Computed values

[BEEF-vdW] Pd2HfGa (Fm-3m): volume of the conventional unit cell (16 atoms) = 269.3 Å³, volume per atom = 16.83 Å³
[r²SCAN+rVV10] sulvanite-type Cu3TaTe4: volume of the conventional unit cell = 205.6 Å³, number of atoms in the cell = 8, volume per atom = 25.70 Å³
[DFT (PBEsol)] HgZnSSe (No. 186): volume of the conventional unit cell = 190.9 Å³, number of formula units Z = 2
[HISS] Pb3HgSe4 (No. 123): volume of the conventional unit cell = 222.3 Å³, number of formula units Z = 1